Calculated properties

TaIrPtAl [R3m] by HSE06 hybrid DFT (remark: doubtful: it relaxed to a cell whose proportions differ from the given one's by over 8%) -> volume 15.6 Å³ per atom
Ga2Co4Mn2C [No. 139] by r2SCAN meta-GGA -> reflectance (450 nm) 49 %, reflectance (550 nm) 50 %, reflectance (633 nm) 48 %, reflectance (650 nm) 48 %
YPd2As2 [P-3m1] by AM05 -> volume 19.0 Å³ per atom
a-C:H (8 at.% H, density 3.156 g/cm³) by r²SCAN+rVV10 (remark: a learned potential made the glass; the glass is under strong stress; this method failed its lab check; its conductivities tend to be low) -> Allen-Feldman thermal conductivity at 300 K 2.32 W/(m K), thermal diffusivity at 300 K 1.18 mm²/s
GaZnPS [No. 160] by optB86b-vdW -> volume 20.2 Å³ per atom
zirconium disulfide [No. 166], biaxial ε∥ = +1%, (0001) plane by r²SCAN+D3(BJ) -> energy relative to the unstrained cell 2.331 meV/atom, mean in-plane stress, positive in tension 1.604 GPa
Zn2KCs2F7 [No. 139] by r²SCAN + spin-orbit coupling -> r2SCAN gap with the coupling 5.02 eV
B20 RuGe [P213], (111) surface, ending in Ge over Ru, from the bulk band edges by r2SCAN meta-GGA -> surface electron affinity 4.37 eV
GaNi2LaAs [No. 129] by r2SCAN meta-GGA -> reflectance (450 nm) 41 %, reflectance (550 nm) 44 %, reflectance (633 nm) 45 %, reflectance (650 nm) 47 %
AlPtRhHf [No. 119] by r2SCAN meta-GGA -> mean interband ε2 from 800 to 2500 nm 28
Pr2O2S [P-3m1], +1.5% biaxial strain in the (11-20) plane by SevenNet-l3i5 (machine-learned potential) -> volume 19.7 Å³ per atom
amorphous tantalum-oxygen (28.6 at.% Ta and 71.4 at.% O), molybdenum-for-tantalum substitution (Mo_Ta), site average, Fermi energy at the valence-band edge, relative to body-centred cubic molybdenum and tantalum, both bcc by r2SCAN meta-GGA (remark: the same calculation in HSE06 failed its lab check; a learned potential made the glass) -> formation energy (charge +1) 1.51 eV, formation energy (charge 0) 3.81 eV, formation energy (charge -1) 6.73 eV, formation energy (charge -2) 10.25 eV